crystal & space group & system & theory & lattice thermal conductivity [W/(m K)] & isotopically pure lattice thermal conductivity [W/(m K)] & lattice thermal conductivity in 100 nm grains [W/(m K)] & lattice thermal diffusivity [mm²/s] & isochoric heat capacity [MJ/(m³ K)] & heat capacity weighted anharmonic linewidth percent of frequency \\
\hline
AuF4 (gold fluoride) & #43 & T/K = 300 & DFT-r2SCAN & 1.3 & 1.3 & 1.1 & 0.51 & 2.51 & 5.3 \\